Calculated properties

SiTiW [P3m1]; GGA-PBEsol; product of resistivity and electron mean free path in the ab plane 26.82 10⁻¹⁶ Ω m²; c-axis resistivity scaling figure of merit (ρ_0λ) 35.39 10⁻¹⁶ Ω m²
MoP3TaTi [P3m1]; GGA-PBEsol; product of resistivity and electron mean free path in the ab plane 37.52 10⁻¹⁶ Ω m²; c-axis resistivity scaling figure of merit (ρ_0λ) 21.57 10⁻¹⁶ Ω m²; Poisson's ratio ν_H in the Hill approximation 0.254; longitudinal sound speed in the polycrystalline material 6.643 km/s; polycrystalline shear wave velocity 3.813 km/s; elastic-constant Debye temperature T_D 513.6 K
rock-salt NTi, under uniaxial strain of +2% in the [111] direction, other dimensions fixed; RPBE; product of resistivity and electron mean free path in the ab plane 6.125 10⁻¹⁶ Ω m²; c-axis resistivity scaling figure of merit (ρ_0λ) 6.457 10⁻¹⁶ Ω m²; strain energy E_s 5.437 meV/atom; uniaxial stress (tension positive) 9.180 GPa
Ag2AuSb [P-3m1]; GGA-PBEsol; product of resistivity and electron mean free path in the ab plane 9.286 10⁻¹⁶ Ω m²; c-axis resistivity scaling figure of merit (ρ_0λ) 12.08 10⁻¹⁶ Ω m²
AlIrRhTi [P4mm]; GGA-PBEsol; product of resistivity and electron mean free path in the ab plane 7.550 10⁻¹⁶ Ω m²; c-axis resistivity scaling figure of merit (ρ_0λ) 36.12 10⁻¹⁶ Ω m²
kotulskite (PdTe) [P63/mmc], +1.5% biaxial strain in the (0001) plane, other dimensions held; r²SCAN; product of resistivity and electron mean free path in the ab plane 13.00 10⁻¹⁶ Ω m²; c-axis resistivity scaling figure of merit (ρ_0λ) 7.371 10⁻¹⁶ Ω m²; strain energy E_s 7.083 meV/atom; average in-plane stress (tensile positive) 3.338 GPa
NiRhRu2 [P3m1]; r²SCAN; product of resistivity and electron mean free path in the ab plane 5.438 10⁻¹⁶ Ω m²; c-axis resistivity scaling figure of merit (ρ_0λ) 6.072 10⁻¹⁶ Ω m²
fcc Ag, (001)-plane biaxial strain: -2%; PBE+D3(BJ); product of resistivity and electron mean free path in the ab plane 8.403 10⁻¹⁶ Ω m²; c-axis resistivity scaling figure of merit (ρ_0λ) 8.329 10⁻¹⁶ Ω m²; average in-plane stress (tensile positive) -1.892 GPa
C2SiTa [P-4m2]; r²SCAN; product of resistivity and electron mean free path in the ab plane 9.492 10⁻¹⁶ Ω m²; c-axis resistivity scaling figure of merit (ρ_0λ) 15.05 10⁻¹⁶ Ω m²
CuMo [P4/mmm]; GGA-PBEsol; product of resistivity and electron mean free path in the ab plane 4.766 10⁻¹⁶ Ω m²; c-axis resistivity scaling figure of merit (ρ_0λ) 12.23 10⁻¹⁶ Ω m²
AlTa2Ti [P4/mmm]; r²SCAN; product of resistivity and electron mean free path in the ab plane 9.595 10⁻¹⁶ Ω m²; c-axis resistivity scaling figure of merit (ρ_0λ) 7.034 10⁻¹⁶ Ω m²
Cu [Fm-3m], (001)-plane biaxial strain: -0.8%; GGA-PBE; product of resistivity and electron mean free path in the ab plane 6.752 10⁻¹⁶ Ω m²; c-axis resistivity scaling figure of merit (ρ_0λ) 6.706 10⁻¹⁶ Ω m²; strain energy E_s 0.387 meV/atom; average in-plane stress (tensile positive) -0.849 GPa
NSr2 [R-3m], using the Ca2N cell parameters; r²SCAN; product of resistivity and electron mean free path in the ab plane 22.57 10⁻¹⁶ Ω m²; c-axis resistivity scaling figure of merit (ρ_0λ) 105.6 10⁻¹⁶ Ω m²
Ca2N [R-3m], pressure: 2 GPa; GGA-PBE; product of resistivity and electron mean free path in the ab plane 21.34 10⁻¹⁶ Ω m²; c-axis resistivity scaling figure of merit (ρ_0λ) 201.4 10⁻¹⁶ Ω m²
AgZr2 [I4/mmm], (001)-plane biaxial strain: +1.5%; GGA-PBEsol; product of resistivity and electron mean free path in the ab plane 16.65 10⁻¹⁶ Ω m²; c-axis resistivity scaling figure of merit (ρ_0λ) 14.94 10⁻¹⁶ Ω m²; strain energy E_s 1.814 meV/atom; average in-plane stress (tensile positive) 1.169 GPa
beta-brass (CuZn), (111)-plane biaxial strain: -1%; GGA-PBEsol; product of resistivity and electron mean free path in the ab plane 6.982 10⁻¹⁶ Ω m²; c-axis resistivity scaling figure of merit (ρ_0λ) 7.039 10⁻¹⁶ Ω m²; strain energy E_s 2.301 meV/atom; average in-plane stress (tensile positive) -3.166 GPa
face-centered cubic Al, under uniaxial strain of +1% in the [001] direction; r²SCAN; product of resistivity and electron mean free path in the ab plane 5.429 10⁻¹⁶ Ω m²; c-axis resistivity scaling figure of merit (ρ_0λ) 5.289 10⁻¹⁶ Ω m²; strain energy E_s 0.772 meV/atom; uniaxial stress (tension positive) 1.113 GPa
bcc W, (001)-plane biaxial strain: -2%; r²SCAN; product of resistivity and electron mean free path in the ab plane 8.214 10⁻¹⁶ Ω m²; c-axis resistivity scaling figure of merit (ρ_0λ) 8.609 10⁻¹⁶ Ω m²; strain energy E_s 23.46 meV/atom; average in-plane stress (tensile positive) -12.68 GPa
Ga2Y [P6/mmm]; GGA-PBEsol; product of resistivity and electron mean free path in the ab plane 13.26 10⁻¹⁶ Ω m²; c-axis resistivity scaling figure of merit (ρ_0λ) 17.03 10⁻¹⁶ Ω m²
Pt2Si [I4/mmm]; GGA-PBEsol; product of resistivity and electron mean free path in the ab plane 17.04 10⁻¹⁶ Ω m²; c-axis resistivity scaling figure of merit (ρ_0λ) 6.156 10⁻¹⁶ Ω m²
rock-salt TaC [Fm-3m], -1.6% biaxial strain in the (001) plane; GGA-PBEsol; product of resistivity and electron mean free path in the ab plane 6.697 10⁻¹⁶ Ω m²; c-axis resistivity scaling figure of merit (ρ_0λ) 6.886 10⁻¹⁶ Ω m²; strain energy E_s 15.12 meV/atom; average in-plane stress (tensile positive) -14.74 GPa
Ge2LaSi2 [P-3m1]; r²SCAN; product of resistivity and electron mean free path in the ab plane 11.23 10⁻¹⁶ Ω m²; c-axis resistivity scaling figure of merit (ρ_0λ) 14.52 10⁻¹⁶ Ω m²; Poisson's ratio ν_H in the Hill approximation 0.320; longitudinal sound speed in the polycrystalline material 4.631 km/s; polycrystalline shear wave velocity 2.383 km/s; elastic-constant Debye temperature T_D 284.8 K
MoN2W [P-6m2]; r²SCAN; product of resistivity and electron mean free path in the ab plane 6.080 10⁻¹⁶ Ω m²; c-axis resistivity scaling figure of merit (ρ_0λ) 4.886 10⁻¹⁶ Ω m²
B2 RuAl [Pm-3m], -2% biaxial strain in the (001) plane; GGA-PBEsol; product of resistivity and electron mean free path in the ab plane 5.382 10⁻¹⁶ Ω m²; c-axis resistivity scaling figure of merit (ρ_0λ) 5.604 10⁻¹⁶ Ω m²; strain energy E_s 12.06 meV/atom; average in-plane stress (tensile positive) -7.432 GPa
hcp Ca, relaxed from Cmcm; GGA-PBEsol; product of resistivity and electron mean free path in the ab plane 27.10 10⁻¹⁶ Ω m²; c-axis resistivity scaling figure of merit (ρ_0λ) 16.05 10⁻¹⁶ Ω m²; energy relative to fcc 2.03 meV/atom
TiW2 [P-3m1]; GGA-PBEsol; product of resistivity and electron mean free path in the ab plane 6.422 10⁻¹⁶ Ω m²; c-axis resistivity scaling figure of merit (ρ_0λ) 7.205 10⁻¹⁶ Ω m²
Ba2N [R-3m], (0001)-plane biaxial strain: +1%; GGA-PBEsol; product of resistivity and electron mean free path in the ab plane 23.29 10⁻¹⁶ Ω m²; c-axis resistivity scaling figure of merit (ρ_0λ) 78.65 10⁻¹⁶ Ω m²; strain energy E_s 1.114 meV/atom; average in-plane stress (tensile positive) 0.612 GPa
B2 AlCo, (001)-plane biaxial strain: +1.6%; GGA-PBEsol; product of resistivity and electron mean free path in the ab plane 15.35 10⁻¹⁶ Ω m²; c-axis resistivity scaling figure of merit (ρ_0λ) 19.55 10⁻¹⁶ Ω m²; strain energy E_s 6.093 meV/atom; average in-plane stress (tensile positive) 5.303 GPa
RuIrGeTi [P4mm]; GGA-PBEsol; product of resistivity and electron mean free path in the ab plane 9.025 10⁻¹⁶ Ω m²; c-axis resistivity scaling figure of merit (ρ_0λ) 28.88 10⁻¹⁶ Ω m²
tetragonal H2Hf; r²SCAN; product of resistivity and electron mean free path in the ab plane 19.15 10⁻¹⁶ Ω m²; c-axis resistivity scaling figure of merit (ρ_0λ) 18.55 10⁻¹⁶ Ω m²
CHfNTa [P4/mmm], using the TiTaCN cell parameters; GGA-PBEsol; product of resistivity and electron mean free path in the ab plane 7.255 10⁻¹⁶ Ω m²; c-axis resistivity scaling figure of merit (ρ_0λ) 6.559 10⁻¹⁶ Ω m²
AgAl [I41/amd]; r²SCAN; product of resistivity and electron mean free path in the ab plane 8.272 10⁻¹⁶ Ω m²; c-axis resistivity scaling figure of merit (ρ_0λ) 9.504 10⁻¹⁶ Ω m²